First-principles data

With DFT (PBEsol), we obtain for In$_2$Ga$_2$SbAs$_3$ (No. 99) (remark: doubtful: the cell and its end members may not have kept one structure) an energy relative to the composition-weighted average of InGaSb$_2$ and InGaAs$_2$ in their P4/nmm forms of 1.828 meV/atom.